Computed values

Ca6CuSb2 (P-62m) by r²SCAN+rVV10 (remark: metallic, and in good metals electrons carry most of the heat) -> bulk-to-shear modulus ratio 1.48, longitudinal sound velocity 4.60 km s⁻¹, transverse sound velocity 2.75 km s⁻¹, Debye-averaged speed of sound 3.04 km s⁻¹, ΘD 291 K, κph,min 0.58 W/m-K
ScLaP (I4/mmm) by DFT-r2SCAN (remark: metallic, and in good metals electrons carry most of the heat) -> bulk-to-shear modulus ratio 1.86, longitudinal sound velocity 4.94 km s⁻¹, transverse sound velocity 2.76 km s⁻¹, Debye-averaged speed of sound 3.08 km s⁻¹, ΘD 319 K, κph,min 0.70 W/m-K
Ru4LaP4 (P4/mmm) by DFT-r2SCAN (remark: metallic, and in good metals electrons carry most of the heat) -> bulk-to-shear modulus ratio 2.82, longitudinal sound velocity 5.43 km s⁻¹, transverse sound velocity 2.67 km s⁻¹, Debye-averaged speed of sound 2.99 km s⁻¹, ΘD 341 K, κph,min 0.87 W/m-K
Mo6Ta (R-3) by DFT-r2SCAN (remark: metallic, and in good metals electrons carry most of the heat) -> bulk-to-shear modulus ratio 2.19, longitudinal sound velocity 6.13 km s⁻¹, transverse sound velocity 3.26 km s⁻¹, Debye-averaged speed of sound 3.65 km s⁻¹, ΘD 432 K, κph,min 1.1 W/m-K
Ni2Sr2AsP (P-6m2) by DFT-r2SCAN (remark: metallic, and in good metals electrons carry most of the heat) -> bulk-to-shear modulus ratio 1.90, longitudinal sound velocity 5.03 km s⁻¹, transverse sound velocity 2.80 km s⁻¹, Debye-averaged speed of sound 3.11 km s⁻¹, ΘD 338 K, κph,min 0.78 W/m-K
Ir2LaP (Cmcm) by DFT-r2SCAN (remark: metallic, and in good metals electrons carry most of the heat) -> bulk-to-shear modulus ratio 2.28, longitudinal sound velocity 4.78 km s⁻¹, transverse sound velocity 2.51 km s⁻¹, Debye-averaged speed of sound 2.81 km s⁻¹, ΘD 317 K, κph,min 0.78 W/m-K
TlVO9S2 (P2_12_12_1) by DFT-r2SCAN -> bulk-to-shear modulus ratio 1.80, longitudinal sound velocity 3.63 km s⁻¹, transverse sound velocity 2.05 km s⁻¹, Debye-averaged speed of sound 2.28 km s⁻¹, ΘD 280 K, κph,min 0.73 W/m-K
ScGaAl2 (P4/mmm) by DFT-r2SCAN (remark: metallic, and in good metals electrons carry most of the heat) -> bulk-to-shear modulus ratio 1.26, longitudinal sound velocity 6.75 km s⁻¹, transverse sound velocity 4.19 km s⁻¹, Debye-averaged speed of sound 4.62 km s⁻¹, ΘD 537 K, κph,min 1.3 W/m-K